At the MS2 level, the (11-20) surface of TaNbC (P3m1) (7.8 Å film) shows a DOS near EF (about ±0.2 eV) of 0.593 states/eV per atom.
According to DFT (LDA), AuAlO2 (R3m) has a DOS near EF (about ±0.2 eV) of 0.758 states/eV per atom and a ⟨vF⟩ of 1.000 10⁵ m/s.
At the vdW-DF2 level, monoclinic molybdenum diarsenide (C2/m, no. 12) (at 20 GPa) shows a DOS near EF (about ±0.2 eV) of 0.294 states/eV per atom.
At the DFT (PBEsol) level, orthorhombic Zn₂ZrSc (Amm2, no. 38) shows a DOS near EF (about ±0.2 eV) of 0.977 states/eV per atom, a ⟨vF⟩ of 2.375 10⁵ m/s, a G_Hill of 35.73 GPa, an aggregate Young's modulus Y (VRH) of 95.20 GPa, an unscreened plasma energy averaged over polarisation directions of 3.076 eV and a bulk resistivity × MFP, directional mean of 15.07 10⁻¹⁶ Ω m².
At the DFT (PBEsol) level, cubic GaRhRuZr (F-43m, no. 216) (strained +2.25% in shear between [110] and [001]) shows a DOS near EF (about ±0.2 eV) of 0.099 states/eV per atom, a strain energy Es of 2.277 meV/atom and a shear stress τ of 2.151 GPa.
According to DFT (LDA), LaPdSi (P63/mmc) has a DOS near EF (about ±0.2 eV) of 0.909 states/eV per atom.
According to rSCAN, orthorhombic NiPtRhOs (Pmmm, no. 47) (+3.6% (010) biaxial strain) has a DOS near EF (about ±0.2 eV) of 1.550 states/eV per atom and a ⟨vF⟩ of 2.862 10⁵ m/s.
At the hybrid DFT (HSE06) level, TaV2W3 (Amm2) shows a DOS near EF (about ±0.2 eV) of 0.677 states/eV per atom.
At the HSE12s level, orthorhombic Nb₃B₄ (Immm, no. 71) (+1% (100) biaxial strain) shows a DOS near EF (about ±0.2 eV) of 0.266 states/eV per atom, a strain energy Es of 4.248 meV/atom and a mean biaxial stress (tension positive) of 6.495 GPa.
According to hybrid DFT (HSE06), orthorhombic SnVTa (Imma, no. 74) has a DOS near EF (about ±0.2 eV) of 0.375 states/eV per atom.
According to DFT (r2SCAN), orthorhombic C₃Si₇ (Imm2, no. 44) has a DOS near EF (about ±0.2 eV) of 0.127 states/eV per atom.
At the vdW-DF3-opt1 level, the (100) tetragonal Ag₃Pt surface (I4/mmm, no. 139) (8.1 Å thin film) shows a DOS near EF (about ±0.2 eV) of 0.308 states/eV per atom.
At the MS-PBEl level, rutile niobium dioxide shows a DOS near EF (about ±0.2 eV) of 0.439 states/eV per atom.
At the r2SCAN+SOC level, rhombohedral Zr₂CSn (R-3m, no. 166) (at the lattice parameters of Ti₂CSn) shows a DOS near EF (about ±0.2 eV) of 0.358 states/eV per atom and a ⟨vF⟩ of 5.625 10⁵ m/s.
At the DFT (r2SCAN) level, the (010) orthorhombic Mo₂W₃Ta₃ surface (Immm, no. 71) (11.3 Å thin film) shows a DOS near EF (about ±0.2 eV) of 0.603 states/eV per atom.
According to r2SCAN+rVV10, Nb3Te2 (I4/mmm) (+2% biaxial strain in the (001) plane, other dimensions held) has a DOS near EF (about ±0.2 eV) of 0.503 states/eV per atom.